Calculated properties

crystal	symmetry	theory	result
GaAl2Ge	R3m	r2SCAN	states at the Fermi level per eV per atom of its element (Ga 4s) 0.052; states at the Fermi level per eV per atom of its element (Ga 4p) 0.23; states at the Fermi level per eV per atom of its element (Al 3p) 0.13; states at the Fermi level per eV per atom of its element (Ge 4s) 0.027; states at the Fermi level per eV per atom of its element (Ge 4p) 0.18
Sr2Pt3Zn4Al	P-4m2	r2SCAN	mean Bader charge (Sr) 1.40 e; mean Bader charge (Pt) -1.37 e; mean Bader charge (Zn) 0.08 e; mean Bader charge (Al) 0.97 e